monoclinic C2CoCs2O6 [C2/m, monoclinic] was studied in r2SCAN+U+rVV10, where its net magnetization equals 0.0 μ_B/atom.
Within r2SCAN meta-GGA, orthorhombic sodium titanium fluoride Na3TiF8 [Cmcm, orthorhombic] is found to have a net magnetization of 0.0 μ_B/atom.
Within r2SCAN meta-GGA, rhombohedral Co2Ir3 intermetallic [R-3m, rhombohedral] is found to have a net magnetization of 0.0 μ_B/atom.
tetragonal MnCuAl2 intermetallic [I4/mmm, tetragonal] was studied in r2SCAN meta-GGA, where its net magnetization equals 0.0 μ_B/atom.
MgHgTe2 [R-3m] was studied in r2SCAN+rVV10, where its net magnetization equals 0.0 μ_B/atom.
Within r2SCAN meta-GGA, tetragonal molybdenum arsenide Mo5As4 [I4/m, tetragonal] is found to have a net magnetization of 0.0 μ_B/atom.
Within r2SCAN meta-GGA, orthorhombic platinum gallium silicide Pt3Ga2Si4 [Pmmn, orthorhombic] is found to have a net magnetization of 0.0 μ_B/atom.
Within r2SCAN+rVV10, trigonal BiNbSb2Te6 [P312, trigonal] (remark: the magnetic order is undecided) is found to have a net magnetization of 0.0 μ_B/atom.
Within r2SCAN meta-GGA, tetragonal ScTaSn intermetallic [P4/nmm, tetragonal] is found to have a net magnetization of 0.1 μ_B/atom.
Within rVV10, V2MoS6 [P-1] is found to have a net magnetization of 0.0 μ_B/atom.
orthorhombic calcium chromium zirconium nitride CaCrZr2N4 [Cmcm, orthorhombic] was studied in r2SCAN meta-GGA, where its net magnetization equals 0.0 μ_B/atom.
tetragonal FeIr4CuGa2 intermetallic [P4/mmm, tetragonal] was studied in r2SCAN meta-GGA, where its net magnetization equals 0.6 μ_B/atom.
Within r2SCAN meta-GGA, ZrCrPt14 [P4/mmm] is found to have a net magnetization of 0.0 μ_B/atom.
Fe2Pd7 [P-31m] (on the lattice of Fe2Ni7) was studied in r2SCAN meta-GGA, where its net magnetization equals 1.0 μ_B/atom.
Within r2SCAN+rVV10, CsPuBr2Cl6 [P-1] is found to have a net magnetization of 0.3 μ_B/atom.
tetragonal VCu8 intermetallic [I4/mmm, tetragonal] was studied in HISS (remark: not the ground state), where its net magnetization equals 0.3 μ_B/atom.
cubic manganese molybdenum oxide Mn2MoO4 [Fd-3m, cubic] was studied in r2SCAN+U, where its net magnetization equals 1.1 μ_B/atom.
Gd2AgSi3 [Imm2] was studied in r2SCAN meta-GGA, where its net magnetization equals 0.0 μ_B/atom.
rhombohedral cesium vanadium fluoride Cs6VF12 [R-3, rhombohedral] was studied in r2SCAN meta-GGA, where its net magnetization equals 0.1 μ_B/atom.
Within r2SCAN meta-GGA, monoclinic cadmium zinc vanadium oxide Cd24Zn7VO32 [Cm, monoclinic] is found to have a net magnetization of 0.0 μ_B/atom.
Within r2SCAN+U, BiMnSnO6 [Pc] is found to have a net magnetization of 0.0 μ_B/atom.
Within r2SCAN+rVV10, tetragonal barium yttrium bismuth sulfide Ba2Y2Bi2S [I4/mmm, tetragonal] is found to have a net magnetization of 0.0 μ_B/atom.
Within vdW-DF-C09, Mn2CuSnS4 [I-42m] (on the lattice of Mn2AgSnS4) is found to have a net magnetization of 0.0 μ_B/atom.
Within r2SCAN+rVV10, tetragonal niobium boride Nb3B2 [P4/mbm, tetragonal] is found to have a net magnetization of 0.0 μ_B/atom.